HSE06 run on SrCa2Si3O9 (P-1) finished: calculated lowest direct bandgap = 6.46 eV, calculated Eg^SOC = 6.46 eV
r2SCAN with HSE06 band edges run on ordered BeSn0.5Ge0.5P2 (I-4), antimony-on-germanium substitution (Sb(Ge)), in the growth that favours it most (remark: further charges may be stable) finished: defect formation energy with EF halfway between the VBM and CBM = 1.17 eV
r2SCAN run on BaFe2Se3 (Pmc21) finished: density = 5.29 g/cm³, E_hull (compound itself excluded from the hull) = -22 meV per atom, cohesive energy = 4.26 eV/atom
r2SCAN run on Ca3ZrRh4 (P4/mmm) finished: R(450 nm) = 38 %, R(550 nm) = 51 %, R(633 nm) = 58 %, R(650 nm) = 60 %
r2SCAN+rVV10 run on C30H44P2PtS2 (P-1) finished: electric field gradient Vzz at P = -5.54 ×10²¹ V/m², EFG asymmetry parameter η at the P site = 0.09, electric field gradient Vzz at S = -23.5 ×10²¹ V/m², EFG asymmetry parameter η at the S site = 0.76, size of the S NMR quadrupolar coupling CQ = 39.5 MHz, S NQR frequency ν_NQR (highest line) = 21.6 MHz
HSE06 run on Ta2V3Ni (R-3m) finished: min. optical phonon freq. at Γ (imag. as negative) = 120.3 cm^-1
PBEsol run on HfZn2Ge (P4/mmm) finished: min. optical phonon freq. at Γ (imag. as negative) = 108.7 cm^-1, ab-plane electron-phonon resistivity at 300 K = 12.06 μΩ·cm, phonon-induced electrical resistivity in the c direction at 300 K = 14.56 μΩ·cm, e-ph coupling constant = 0.460, mean free path le of conduction electrons at 300 K = 8.668 nm
r2SCAN run on ScZrS (P4/nmm) finished: number of 3d electrons per scandium atom in filled states = 1.8, occupied Sc 3d band centre relative to EF = -2.72 eV, number of 4d electrons per zirconium atom in filled states = 3.2, occupied Zr 4d band centre relative to EF = -1.19 eV, number of 3p electrons per sulfur atom in filled states = 4.8, occupied S 3p band centre relative to EF = -5.00 eV
r2SCAN run on Zr6RhTe2 (P-62m), dilute Cu solute (remark: it replaces Rh; with a chemical potential of -2.0 eV for the replaced atom) finished: heat of solution with respect to the pure elemental solute = -0.69 eV
r2SCAN run on ZrFe4Ga (F-43m) finished: density = 7.74 g/cm³
r2SCANh run on Mg16TcAs7N24 (P1) (remark: the magnetic order is undecided) finished: largest site-resolved magnetic moment = 0.80 μB, saturation magnetisation μ_0M_s = 0.04 T
r2SCAN run on Sr2CaSn5 (Cmcm) finished: elastic constant C11 = 62.4 GPa, elastic constant C12 = 24.6 GPa, elastic constant C13 = 21.3 GPa, elastic constant C22 = 61.3 GPa, elastic constant C23 = 21.3 GPa, elastic constant C33 = 76.3 GPa
r2SCAN+rVV10 run on CaCdI4 (C2/m) finished: mean atoms-in-molecules (AIM) charge on Ca = 1.51 e, mean atoms-in-molecules (AIM) charge on Cd = 0.91 e, mean atoms-in-molecules (AIM) charge on I = -0.61 e
r2SCAN run on Y4(Te4O10)(SO4)4 (P-1) finished: hole effective mass at 2° from the c* axis = 4.0 m0, hole effective mass at 4 degrees from the crystallographic a direction = 7.1 m0, hole mass 4° off the (010) normal = 15 m0
r2SCAN run on Ti3NiPd3As4 (Pm) finished: elastic constant C11 = 180 GPa, elastic constant C12 = 105 GPa, elastic constant C13 = 98.0 GPa, elastic constant C22 = 196 GPa, elastic constant C23 = 119 GPa, elastic constant C33 = 255 GPa
r2SCAN run on Zr3PdS (Cmcm) finished: number of 4d electrons per zirconium atom in filled states = 3.1, occupied Zr 4d band centre relative to EF = -2.33 eV, number of 4d electrons per palladium atom in filled states = 9.1, occupied Pd 4d band centre relative to EF = -3.98 eV, number of 3p electrons per sulfur atom in filled states = 4.4, occupied S 3p band centre relative to EF = -6.13 eV